Crystal, Space group, Functional, Result
BaAmO3, Imma, r2SCAN shifted to the HSE06 gap, calculated absorption onset energy minus bandgap 0.48 eV; energy at which direct absorption first reaches 10 per micrometre 2.77 eV; α_dir(589 nm) 0.00 per μm; ideal PCE at 0.5 μm absorber thickness (direct transitions only) 12.2 %
orthorhombic Mg3K2SiP4, C222, r2SCAN shifted to the HSE06 gap, calculated absorption onset energy minus bandgap 0.70 eV; energy at which direct absorption first reaches 10 per micrometre 2.87 eV; α_dir(589 nm) 0.00 per μm; ideal PCE at 0.5 μm absorber thickness (direct transitions only) 7.1 %
monoclinic Co2SbBr8, C2/m, r2SCAN+U+rVV10 shifted to the HSE06 gap, calculated absorption onset energy minus bandgap 0.13 eV; energy at which direct absorption first reaches 10 per micrometre 0.65 eV; α_dir(589 nm) 4.8 per μm; ideal PCE at 0.5 μm absorber thickness (direct transitions only) 13.7 %
monoclinic Mn3OF5, C2/m, r2SCAN+U shifted to the HSE06 gap, calculated absorption onset energy minus bandgap 0.30 eV; energy at which direct absorption first reaches 10 per micrometre 1.83 eV; ideal PCE at 0.5 μm absorber thickness (direct transitions only) 21.5 %